Computed values

Calculations on NbVHf2N4 (No. 25) with r2SCAN yield a cell volume V of 85.45 Å³, a number of atoms in the cell of 8 and a volume per atom of 10.68 Å³.